Calculations on ScVO8Se2 (No. 14) with strained cells' levels (r2SCAN, without spin-orbit coupling) yield an electron DP constant of 0.8 eV.